DFT results

MnNiRuAl (F-43m, #216) by r2SCAN → logarithmic volume derivative of the magnetic moment 0.50, modulus of hydrostatic compression 190 GPa
Sb4Te3 (R-3m, #166) by r²SCAN+rVV10 → percent change in lattice parameter a per 1% change in volume 0.14, percent change in lattice parameter c per 1% change in volume 0.71